First-principles data

β-BeO, Ga substituting for Be | DD-RSH-CAM | transition level above valence band (+1/-1) 8.25 eV | transition level below conduction band (+1/-1) 3.08 eV | transition level above valence band (-1/-3) 9.76 eV | transition level below conduction band (-1/-3) 1.58 eV
orthorhombic GeAsSe (Pnna), Cl substituting for Se | DD-RSH-CAM | transition level above valence band (+1/0) 1.67 eV | transition level below conduction band (+1/0) 0.89 eV | transition level above valence band (0/-1) 1.72 eV | transition level below conduction band (0/-1) 0.84 eV
monoclinic Ca₂Sb₂S₅ (P2₁/c), Te substituting for Sb, 4e (0.38, 0.66, 0.95) | r2SCAN+rVV10 with HSE06 band edges (remark: further charges may be stable) | transition level above valence band (+1/-1) 1.19 eV | transition level below conduction band (+1/-1) 0.96 eV | transition level above valence band (-1/-3) 1.54 eV | transition level below conduction band (-1/-3) 0.60 eV
rhombohedral Ba₂SrTeO₆ (R3̄), K substituting for Ba | DD-RSH-CAM (remark: further charges may be stable) | transition level above valence band (0/-1) 1.81 eV | transition level below conduction band (0/-1) 5.18 eV
Sc11Nb3O24 (P1), W on Nb's site, site 1a at 0.61 0.08 0.78 | r2SCAN with HSE06 band edges (remark: further charges may be stable) | transition level above valence band (+1/0) 3.79 eV
Rb3Ac2BiS6 (C2/m), interstitial H | r2SCAN+rVV10 with HSE06 band edges | transition level above valence band (+1/-1) 2.14 eV | transition level below conduction band (+1/-1) 1.62 eV
c-BAs, As interstitial | r2SCAN with HSE06 band edges | transition level above valence band (+1/0) 0.32 eV | transition level below conduction band (+1/0) 1.51 eV | transition level above valence band (0/-1) 0.96 eV | transition level below conduction band (0/-1) 0.88 eV
beta-Li₃BN₂, interstitial H atom | DD-RSH-CAM | transition level above valence band (+1/-1) 3.54 eV | transition level below conduction band (+1/-1) 2.38 eV
CuAu-I-type GaSb₀.₅As₀.₅, O substituting for Sb | r2SCAN+rVV10 with HSE06 band edges (remark: further charges may be stable) | transition level above valence band (+1/-1) 0.05 eV | transition level below conduction band (+1/-1) 0.61 eV
monoclinic CaAcAgTe₃ (calcium actinium silver telluride) (P2₁/m), N substituting for Te, 2e (0.57, 0.25, 0.34) | r2SCAN+rVV10 with HSE06 band edges | transition level above valence band (+1/-1) 0.24 eV | transition level below conduction band (+1/-1) 1.24 eV
monoclinic Ba₅Bi₂O₁₀ (barium bismuth oxide) (Cc), interstitial H atom | r2SCAN with HSE06 band edges (remark: further charges may be stable) | transition level above valence band (+1/-1) 2.09 eV | transition level below conduction band (+1/-1) 0.70 eV
Rb3Pr3P4S16 (P-1), Zr on Pr's site, site 2i at 0.27 0.98 0.53 | r2SCAN+rVV10 with HSE06 band edges (remark: 4f levels left out) | transition level above valence band (+1/0) 2.09 eV | transition level below conduction band (+1/0) 1.18 eV | transition level above valence band (0/-1) 3.07 eV | transition level below conduction band (0/-1) 0.20 eV
Ca5Ga2Sb6 (Pbam), Sb vacancy, site 4h at 0.02 0.4 0.5 | hybrid DFT (HSE06) (remark: further charges may be stable) | transition level above valence band (+1/-1) 0.21 eV | transition level below conduction band (+1/-1) 0.15 eV
AgGaSiS4 (I-4), Ga on Ag's site | hybrid DFT (HSE06) | transition level above valence band (+2/+1) 1.62 eV | transition level below conduction band (+2/+1) 1.93 eV | transition level above valence band (+1/0) 1.72 eV | transition level below conduction band (+1/0) 1.83 eV | transition level above valence band (0/-2) 3.19 eV | transition level below conduction band (0/-2) 0.37 eV
orthorhombic Ba₂YGaTe₅ (barium yttrium gallium telluride) (Cmc2₁), K substituting for Ba, at (0, 0.13, 0.36), Wyckoff 4a | hybrid DFT (HSE06) (remark: further charges may be stable) | transition level above valence band (+1/-1) 0.07 eV | transition level below conduction band (+1/-1) 1.01 eV
beta-PbO, Li substituting for Pb | r2SCAN+rVV10 with HSE06 band edges (remark: further charges may be stable) | transition level above valence band (0/-1) 0.51 eV | transition level below conduction band (0/-1) 2.44 eV